| compound | space group | case | functional | remark | result |
|---|---|---|---|---|---|
| LiNbO3-type TaLiO3 | - | at 600 K | r2SCAN | - | κ_L 3.4 W m-1 K-1; isotopically pure κ_ph 3.4 W m-1 K-1; phonon thermal conductivity for a grain size of 100 nm 2.9 W m-1 K-1; thermal diffusivity due to phonons 0.92 mm²/s; isochoric volumetric heat capacity 3.63 MJ/(m³ K); mode-heat-capacity-weighted average anharmonic linewidth as a percentage of frequency 6.9 |
| InCuBaF7 | C2/c | at 300 K | r2SCAN | - | κ_L 1.6 W m-1 K-1; isotopically pure κ_ph 1.6 W m-1 K-1; phonon thermal conductivity for a grain size of 100 nm 1.4 W m-1 K-1; thermal diffusivity due to phonons 0.64 mm²/s; isochoric volumetric heat capacity 2.53 MJ/(m³ K); mode-heat-capacity-weighted average anharmonic linewidth as a percentage of frequency 4.3 |
| SrAu2F8 | I422 | at 300 K | r2SCAN | - | κ_L 1.5 W m-1 K-1; isotopically pure κ_ph 1.5 W m-1 K-1; phonon thermal conductivity for a grain size of 100 nm 1.1 W m-1 K-1; thermal diffusivity due to phonons 0.69 mm²/s; isochoric volumetric heat capacity 2.12 MJ/(m³ K); mode-heat-capacity-weighted average anharmonic linewidth as a percentage of frequency 4.3 |
| beta-Ta | P-42_1m | at 600 K | r2SCAN | metallic, and in good metals electrons carry most of the heat; by r2SCAN, their part is 3.7 W/(m K) at 300 K; the lattice part leaves out scattering by electrons, so may be too high | κ_L 4.1 W m-1 K-1; isotopically pure κ_ph 4.1 W m-1 K-1; phonon thermal conductivity for a grain size of 100 nm 3.2 W m-1 K-1; thermal diffusivity due to phonons 1.9 mm²/s; isochoric volumetric heat capacity 2.23 MJ/(m³ K); mode-heat-capacity-weighted average anharmonic linewidth as a percentage of frequency 0.79 |
| wurtz-stannite SnMnAg2S4 | - | at 300 K | r2SCAN | - | κ_L 1.0 W m-1 K-1; isotopically pure κ_ph 1.0 W m-1 K-1; phonon thermal conductivity for a grain size of 100 nm 0.73 W m-1 K-1; thermal diffusivity due to phonons 0.61 mm²/s; isochoric volumetric heat capacity 1.63 MJ/(m³ K); mode-heat-capacity-weighted average anharmonic linewidth as a percentage of frequency 3.7 |
| In2Cs3Cl9 | R-3c | at 300 K | r2SCAN+rVV10 | - | κ_L 0.51 W m-1 K-1; isotopically pure κ_ph 0.51 W m-1 K-1; phonon thermal conductivity for a grain size of 100 nm 0.45 W m-1 K-1; thermal diffusivity due to phonons 0.38 mm²/s; isochoric volumetric heat capacity 1.34 MJ/(m³ K); mode-heat-capacity-weighted average anharmonic linewidth as a percentage of frequency 5.8 |
| WNd2O6 | P2_12_12_1 | at 600 K | r2SCAN | - | lattice thermal conductivity (κ_l) along [100] 1.8 W m-1 K-1; lattice thermal conductivity along the b axis 1.8 W m-1 K-1; lattice part of the thermal conductivity along c 1.8 W m-1 K-1 |
| NbTa3Li4O12 | R3 | at 600 K | r2SCAN | - | lattice thermal conductivity (κ_l) along [100] 2.4 W m-1 K-1; lattice thermal conductivity along the b axis 2.4 W m-1 K-1; lattice part of the thermal conductivity along c 2.8 W m-1 K-1 |
| Gd2MoO12Se3 | P-1 | at 600 K | r2SCAN | - | lattice thermal conductivity (κ_l) along [100] 2.1 W m-1 K-1; lattice thermal conductivity along the b axis 2.1 W m-1 K-1; lattice part of the thermal conductivity along c 1.4 W m-1 K-1 |
| melilite-type MnEu2Si2O7 | - | at 300 K | r2SCAN+U | - | κ_L 1.0 W m-1 K-1; isotopically pure κ_ph 1.0 W m-1 K-1; phonon thermal conductivity for a grain size of 100 nm 0.88 W m-1 K-1; thermal diffusivity due to phonons 0.49 mm²/s; isochoric volumetric heat capacity 2.12 MJ/(m³ K); mode-heat-capacity-weighted average anharmonic linewidth as a percentage of frequency 6.0 |
| InAgSiSe4 | I-4 | at 600 K | r2SCAN+rVV10 | - | lattice thermal conductivity (κ_l) along [100] 0.68 W m-1 K-1; lattice thermal conductivity along the b axis 0.68 W m-1 K-1; lattice part of the thermal conductivity along c 0.75 W m-1 K-1 |
| RuSrN3 | P2/m | at 600 K | r2SCAN | metallic, and in good metals electrons carry most of the heat; the lattice part leaves out scattering by electrons, so may be too high | lattice thermal conductivity (κ_l) along [100] 2.1 W m-1 K-1; lattice thermal conductivity along the b axis 1.1 W m-1 K-1; lattice part of the thermal conductivity along c 2.0 W m-1 K-1 |